Simulation summary

NaAlSe₂ (I4/mcm) by r²SCAN → formation energy per atom -1.21 eV/atom